DFT results

Mg1 Na2 S4 Si1 (space group C2, No. 5) was studied in DFT (r2SCAN), where its heat of formation equals -1.29 eV per atom.
Ca1 N1 Pd1 (space group P4/mmm, No. 123) was studied in DFT (r2SCAN), where its heat of formation equals -0.63 eV per atom.
K3 O4 Sb1 (space group P2/c, No. 13) was studied in DFT (PBE) (remark: doubtful: it includes the strain energy of another functional's geometry), where its heat of formation equals -1.43 eV per atom.
Within DFT (PBEsol), ZrIr3 (space group P63/mmc) is found to have a heat of formation of -0.67 eV per atom.
Within r2SCAN+rVV10, Ac2 La3 Ni6 Si6 (space group I4/mmm, No. 139) (no spin) is found to have a heat of formation of -0.70 eV per atom.
Cl2 H1 I1 O2 (space group P21, No. 4) was studied in r2SCAN+D4, where its heat of formation equals -0.12 eV per atom.
Li3 O4 Pa1 (space group I4/mmm, No. 139) was studied in DFT (r2SCAN), where its heat of formation equals -2.90 eV per atom.
S4 Yb2 Zr1 (space group I4/mmm, No. 139) was studied in DFT (r2SCAN), where its heat of formation equals -2.14 eV per atom.
Ac1 Bi1 I1 (space group Cmcm, No. 63) was studied in r2SCAN+rVV10, where its heat of formation equals -1.36 eV per atom.
Nb1 O5 V1 (space group Pmn21, No. 31) was studied in r2SCAN+D4, where its heat of formation equals -2.69 eV per atom.
B2 Cr3 Mn1 (space group F222, No. 22) was studied in DFT (r2SCAN), where its heat of formation equals -0.23 eV per atom.
As2 Br1 Cl1 Sr4 (space group P2/m, No. 10) was studied in r2SCAN+rVV10, where its heat of formation equals -1.92 eV per atom.